Compound; Symmetry; Method; Remark; Result
intermetallic Hf2MoRu; P4/mmm; r2SCAN; -; "volume of the conventional unit cell 69.92 Å³; number of formula units Z 1"
Ba1 Hf1 Na1 Nb1 O6; F-43m; r2SCAN; -; "volume of the conventional unit cell 537.3 Å³; number of atoms in the cell 40"
scandium bismuth telluride (Sc5Bi4Te); I4/m; r²SCAN+rVV10; -; "volume of the conventional unit cell 528.8 Å³; number of atoms in the cell 20"
titanium germanide (TiGe); P6_3/mmc; r2SCAN; -; "volume of the conventional unit cell 71.46 Å³; number of atoms in the cell 4; volume per atom 17.87 Å³"
intermetallic TaRuSn; F-43m; r2SCAN; -; "volume of the conventional unit cell 236.2 Å³; number of formula units Z 4; volume per atom 19.68 Å³"
FeGa4As4Se; Cm; r²SCAN+rVV10; -; volume of the conventional unit cell (20 atoms) 449.6 Å³
niobium tungsten molybdenum telluride (NbWMo2Te8); P-6m2; rVV10; -; "volume of the conventional unit cell 323.6 Å³; number of formula units Z 1"
Ge1 Ir3 Pt1 Si3; Pm; PBE; -; "volume of the conventional unit cell 120.4 Å³; number of formula units Z 1"
TaMn4Rh; F-43m; r²SCAN+rVV10; -; volume of the conventional unit cell (Z = 4) 289.8 Å³
Hg4 S1 Se2 Te1; P3m1; LDA; -; "volume of the conventional unit cell 230.1 Å³; number of formula units Z 1"
lithium iron chromium oxide (Li3Fe2Cr2O8); C2/m; r²SCAN+U; -; volume of the conventional unit cell (30 atoms) 285.0 Å³
intermetallic Tl8Ga; C2/m; PBEsol; -; "volume of the conventional unit cell 495.1 Å³; number of atoms in the cell 18"
terbium monophosphide (TbP); Fm-3m; PBE; -; volume of the conventional unit cell (Z = 4) 184.9 Å³
zirconium molybdenum rhenium sulfide (ZrMo2ReS8); P3m1; GFN1-xTB (tight binding); doubtful: it relaxed to a cell whose proportions differ from the given one's by over 8%; "volume of the conventional unit cell 221.2 Å³; number of formula units Z 1"
Pd4AuIn; C2/m; PBEsol; -; volume of the conventional unit cell (Z = 2) 187.8 Å³
InAl3Sb2As2; P-4m2; r2SCAN; -; "volume of the conventional unit cell 219.9 Å³; number of formula units Z 1"